At the r²SCAN+U level, Mg6ZnCoO8 (space group #123) (temp. 300 K) shows a cubic anharmonic force as a percentage of the harmonic force at classical thermal displacements of 14 and a Γ_4ph as a percentage of Γ_total for heat-carrying phonons of 6.
According to r²SCAN, Pt2ZrSi (space group #63) (remark: metallic, and in good metals electrons carry most of the heat) has a K/μ of 2.44, a longitudinal wave velocity of 5.04 km s⁻¹, a transverse wave speed cT of 2.60 km s⁻¹, an average acoustic velocity of 2.91 km s⁻¹, a characteristic Debye temperature Θ of 343 K and an amorphous limit of the lattice thermal conductivity of 0.89 W/m-K.